With r2SCAN meta-GGA, we obtain for Mg2NbN3 in Cmc21 a volume of the conventional unit cell (Z = 4) of 315.6 Å³ and a volume per atom of 13.15 Å³.
Calculations on RbLiMg7Te6Se2 in P3m1 with HSEsol yield a volume of the conventional unit cell (17 atoms) of 642.9 Å³.
Calculations on In2Ga2SSe3 in Cm with PBE+D3(BJ) yield a volume of the conventional unit cell of 415.1 Å³ and a number of formula units Z of 2.
With PET-OMat-S (machine-learned potential), we obtain for Pd2B in Pnnm a volume of the conventional unit cell (Z = 2) of 77.69 Å³.
Calculations on MgCd2ZnTe4 in Cm with r2SCAN meta-GGA yield a volume of the conventional unit cell of 531.1 Å³, a number of atoms in the cell of 16 and a volume per atom of 33.19 Å³.
With r2SCAN meta-GGA, we obtain for Ni6Pd8In in Cmmm a volume of the conventional unit cell (60 atoms) of 811.8 Å³.
With rev-vdW-DF2, we obtain for Te3As4 in R-3m a volume of the conventional unit cell (hexagonal axes) of 1096 Å³ and a number of formula units Z of 6.
With r2SCAN meta-GGA, we obtain for Mg3Ga4Al2Te12 in P1 a volume of the conventional unit cell of 731.6 Å³ and a number of formula units Z of 1.
Calculations on ordered Mg0.5Hg0.5Se in I-42d with DFT-LDA yield a volume of the conventional unit cell (16 atoms) of 420.8 Å³.
With SevenNet-l3i5 (machine-learned potential), we obtain for Ag2CuSn in Pmm2 a volume of the conventional unit cell (Z = 2) of 143.3 Å³ and a volume per atom of 17.92 Å³.
Calculations on Co2V2O7 in P-1 with r2SCAN+U yield a volume of the conventional unit cell of 266.0 Å³ and a number of formula units Z of 2.
With r2SCAN meta-GGA, we obtain for α-Ti in P6_3/mmc a volume of the conventional unit cell of 34.56 Å³ and a number of atoms in the cell of 2.